DFT results

Task: estimate the r2SCAN result for Sb in place of Si at the interface of NiSi(101) on Si(111) (1.95×10¹⁴ per cm²) (remark: an idealized interface; this method failed its lab check).
Answer: electron injection barrier at the contact 0.41 eV and hole Schottky barrier height 0.37 eV